Simulation summary

When Ba2InGa4Ge3 (space group P-4m2) is calculated with r²SCAN (remark: metallic, and in good metals electrons carry most of the heat), the B/G ratio is 2.34, the longitudinal sound velocity vL is 3.64 km s⁻¹, the shear wave velocity is 1.90 km s⁻¹, the Debye-averaged speed of sound is 2.12 km s⁻¹, the ΘD is 219 K and the lower limit of lattice thermal conductivity is 0.50 W/m·K.

When C3H9Li2NO7S (space group P-1) is calculated with r2SCAN+rVV10, the B/G ratio is 2.30, the longitudinal sound velocity vL is 4.76 km s⁻¹, the shear wave velocity is 2.50 km s⁻¹, the Debye-averaged speed of sound is 2.79 km s⁻¹, the ΘD is 405 K and the lower limit of lattice thermal conductivity is 1.3 W/m·K.

We ran r²SCAN on rhombohedral Ir2CoSc4 (space group R-3m) (remark: metallic, and in good metals electrons carry most of the heat) and found that its B/G ratio is 2.46, its longitudinal sound velocity vL is 4.72 km s⁻¹, its shear wave velocity is 2.43 km s⁻¹, its Debye-averaged speed of sound is 2.72 km s⁻¹, its ΘD is 307 K and its lower limit of lattice thermal conductivity is 0.77 W/m·K.

When GeV2S4 (space group C2/m) is calculated with r²SCAN (remark: metallic, and in good metals electrons carry most of the heat), the B/G ratio is 1.38, the longitudinal sound velocity vL is 5.52 km s⁻¹, the shear wave velocity is 3.35 km s⁻¹, the Debye-averaged speed of sound is 3.70 km s⁻¹, the ΘD is 419 K and the lower limit of lattice thermal conductivity is 0.98 W/m·K.

We ran r²SCAN on cubic GaCuMgSc (space group F-43m) (remark: metallic, and in good metals electrons carry most of the heat) and found that its B/G ratio is 1.76, its longitudinal sound velocity vL is 5.38 km s⁻¹, its shear wave velocity is 3.06 km s⁻¹, its Debye-averaged speed of sound is 3.40 km s⁻¹, its ΘD is 394 K and its lower limit of lattice thermal conductivity is 0.97 W/m·K.

We ran r²SCAN on cubic Pb3Yb (space group Pm-3m) (remark: metallic, and in good metals electrons carry most of the heat) and found that its B/G ratio is 2.37, its longitudinal sound velocity vL is 2.53 km s⁻¹, its shear wave velocity is 1.31 km s⁻¹, its Debye-averaged speed of sound is 1.47 km s⁻¹, its ΘD is 143 K and its lower limit of lattice thermal conductivity is 0.31 W/m·K.

We ran r2SCAN+rVV10 on Mg5Te4Se (space group P3m1) and found that its B/G ratio is 3.03, its longitudinal sound velocity vL is 3.95 km s⁻¹, its shear wave velocity is 1.89 km s⁻¹, its Debye-averaged speed of sound is 2.13 km s⁻¹, its ΘD is 200 K and its lower limit of lattice thermal conductivity is 0.43 W/m·K.

We ran r²SCAN on tetragonal Al5RhMg (space group P4/mmm) (remark: metallic, and in good metals electrons carry most of the heat) and found that its B/G ratio is 2.32, its longitudinal sound velocity vL is 6.47 km s⁻¹, its shear wave velocity is 3.38 km s⁻¹, its Debye-averaged speed of sound is 3.78 km s⁻¹, its ΘD is 440 K and its lower limit of lattice thermal conductivity is 1.1 W/m·K.

We ran r²SCAN on SmRu2Si2 (space group I4/mmm) (remark: metallic, and in good metals electrons carry most of the heat) and found that its B/G ratio is 1.72, its longitudinal sound velocity vL is 5.79 km s⁻¹, its shear wave velocity is 3.31 km s⁻¹, its Debye-averaged speed of sound is 3.68 km s⁻¹, its ΘD is 427 K and its lower limit of lattice thermal conductivity is 1.0 W/m·K.

We ran r²SCAN on Sr3(BO3)P (space group P63/mmc) and found that its B/G ratio is 1.47, its longitudinal sound velocity vL is 5.50 km s⁻¹, its shear wave velocity is 3.28 km s⁻¹, its Debye-averaged speed of sound is 3.64 km s⁻¹, its ΘD is 405 K and its lower limit of lattice thermal conductivity is 0.94 W/m·K.

We ran r²SCAN on orthorhombic Ru4MnV3 (space group Pmmm) (remark: metallic, and in good metals electrons carry most of the heat) and found that its B/G ratio is 2.37, its longitudinal sound velocity vL is 6.39 km s⁻¹, its shear wave velocity is 3.32 km s⁻¹, its Debye-averaged speed of sound is 3.72 km s⁻¹, its ΘD is 465 K and its lower limit of lattice thermal conductivity is 1.3 W/m·K.

We ran r2SCAN+rVV10 on trigonal UAgBr6 (space group P-31m) and found that its B/G ratio is 2.27, its longitudinal sound velocity vL is 1.91 km s⁻¹, its shear wave velocity is 1.01 km s⁻¹, its Debye-averaged speed of sound is 1.13 km s⁻¹, its ΘD is 105 K and its lower limit of lattice thermal conductivity is 0.21 W/m·K.

We ran r²SCAN on Sc3TaAl8 (space group R3m) (remark: metallic, and in good metals electrons carry most of the heat) and found that its B/G ratio is 1.18, its longitudinal sound velocity vL is 7.41 km s⁻¹, its shear wave velocity is 4.68 km s⁻¹, its Debye-averaged speed of sound is 5.15 km s⁻¹, its ΘD is 593 K and its lower limit of lattice thermal conductivity is 1.4 W/m·K.

We ran r2SCAN+U on monoclinic VSe2O6 (space group P2_1/c) and found that its B/G ratio is 1.45, its longitudinal sound velocity vL is 4.04 km s⁻¹, its shear wave velocity is 2.42 km s⁻¹, its Debye-averaged speed of sound is 2.68 km s⁻¹, its ΘD is 324 K and its lower limit of lattice thermal conductivity is 0.81 W/m·K.

When Sr5SiSb2 (space group Pnma) is calculated with r2SCAN+rVV10, the B/G ratio is 1.43, the longitudinal sound velocity vL is 3.76 km s⁻¹, the shear wave velocity is 2.26 km s⁻¹, the Debye-averaged speed of sound is 2.50 km s⁻¹, the ΘD is 227 K and the lower limit of lattice thermal conductivity is 0.43 W/m·K.

When tetragonal Ga5CoLa (space group P4/mmm) is calculated with r²SCAN (remark: metallic, and in good metals electrons carry most of the heat), the B/G ratio is 1.52, the longitudinal sound velocity vL is 4.77 km s⁻¹, the shear wave velocity is 2.83 km s⁻¹, the Debye-averaged speed of sound is 3.13 km s⁻¹, the ΘD is 352 K and the lower limit of lattice thermal conductivity is 0.83 W/m·K.